[hybrid DFT (HSE06)] orthorhombic Ti3CoIr2Al6 (Cmmm): minimum optical phonon frequency ω_min at the Γ point (imaginary modes negative) = 105.8 cm⁻¹
[DFT (r2SCAN)] orthorhombic GaAl3P3N (Pmm2): minimum optical phonon frequency ω_min at the Γ point (imaginary modes negative) = 100.9 cm⁻¹
[DFT (r2SCAN)] rhombohedral NaLi2SbBr6 (R-3), on the lattice of NaLi2AsBr6: minimum optical phonon frequency ω_min at the Γ point (imaginary modes negative) = 56.42 cm⁻¹, average ε∞ = 3.823, zero-frequency electronic refractive index (directional average) = 1.955, birefringence (ne − no) = -0.184
[DFT (PBEsol)] RbMg4P2As (P4/mmm), +3.6% uniaxial strain along [100]: minimum optical phonon frequency ω_min at the Γ point (imaginary modes negative) = 21.51 cm⁻¹
[PET-OMat-S (machine-learned potential)] orthorhombic Na2ZnBr4 (Cmmm): minimum optical phonon frequency ω_min at the Γ point (imaginary modes negative) = 28.53 cm⁻¹
[DFT (LDA)] chalcopyrite CuGaSe2 (I-42d), +1.6% uniaxial strain along [100]: minimum optical phonon frequency ω_min at the Γ point (imaginary modes negative) = 67.55 cm⁻¹
[DFT (r2SCAN)] tetragonal MgSc2In (P4/mmm): minimum optical phonon frequency ω_min at the Γ point (imaginary modes negative) = 135.5 cm⁻¹
[DFT (r2SCAN)] hexagonal Co4PtNi (P6/mmm), at 6 GPa: minimum optical phonon frequency ω_min at the Γ point (imaginary modes negative) = -64.87 cm⁻¹
[DFT (PBEsol)] tetragonal MgCdPb2N4 (I-4): minimum optical phonon frequency ω_min at the Γ point (imaginary modes negative) = 93.23 cm⁻¹
[DFT (r2SCAN)] rhombohedral RbCrS2 (R3m): minimum optical phonon frequency ω_min at the Γ point (imaginary modes negative) = 86.75 cm⁻¹
[PET-OMAD-S+D3(BJ) (machine-learned potential)] rhombohedral Y2Sc2AlN5 (R3m), +2% uniaxial strain along [1-100], other dimensions held: minimum optical phonon frequency ω_min at the Γ point (imaginary modes negative) = 104.0 cm⁻¹
[SevenNet-0 (machine-learned potential)] monoclinic Ge6S5Te (C2/m) (remark: doubtful: it relaxed to a cell whose proportions differ from the given one's by over 8%): minimum optical phonon frequency ω_min at the Γ point (imaginary modes negative) = -78.31 cm⁻¹
[DFT (PBEsol)] Ni2In3 (P-3m1), +1.6% uniaxial strain along [11-20]: minimum optical phonon frequency ω_min at the Γ point (imaginary modes negative) = 107.9 cm⁻¹
[GAM] delta-Al3Ni2 (P-3m1): minimum optical phonon frequency ω_min at the Γ point (imaginary modes negative) = 206.4 cm⁻¹
[DFT (r2SCAN)] monoclinic InAl3AsSb3 (Cm): minimum optical phonon frequency ω_min at the Γ point (imaginary modes negative) = 42.36 cm⁻¹
[PET-OMAD-S (machine-learned potential)] tetragonal Cd3SnSe4 (I-42m), on the lattice of Cd3ZnSe4: minimum optical phonon frequency ω_min at the Γ point (imaginary modes negative) = -58.67 cm⁻¹
[MACE-MPA-0 (machine-learned potential)] MgTi5 (P-6m2), at 10 GPa: minimum optical phonon frequency ω_min at the Γ point (imaginary modes negative) = 59.37 cm⁻¹
[DFT (r2SCAN)] tetragonal LiYSn2 (I4/mmm): minimum optical phonon frequency ω_min at the Γ point (imaginary modes negative) = 82.94 cm⁻¹
[DFT (r2SCAN)] triclinic Cs2Hg3Pb2S8 (P-1): minimum optical phonon frequency ω_min at the Γ point (imaginary modes negative) = 23.81 cm⁻¹
[DFT (PBEsol)] Ti3N4 (C2/m): minimum optical phonon frequency ω_min at the Γ point (imaginary modes negative) = 144.1 cm⁻¹
[MACE-MPA-0 (machine-learned potential)] orthorhombic CoPtGeSi (Pmc21): minimum optical phonon frequency ω_min at the Γ point (imaginary modes negative) = 82.60 cm⁻¹
[DFT (PBEsol)] Mg5CdO6 (P2/m): minimum optical phonon frequency ω_min at the Γ point (imaginary modes negative) = 131.9 cm⁻¹, mean phonon thermal conductivity κph at a temperature of 300 K = 9.109 W m-1 K-1, isotropic average of the lattice thermal conductivity tensor at 300 K in the absence of isotopic disorder = 9.394 W m-1 K-1
[r²SCAN+D3(BJ)-ATM] tetragonal Al5N2As3 (I-4m2): minimum optical phonon frequency ω_min at the Γ point (imaginary modes negative) = 78.58 cm⁻¹, average ε∞ = 7.552, zero-frequency electronic refractive index (directional average) = 2.748
[DFT (r2SCAN)] hexagonal WC (P-6m2), +2.4% uniaxial strain along [0001]: minimum optical phonon frequency ω_min at the Γ point (imaginary modes negative) = 514.9 cm⁻¹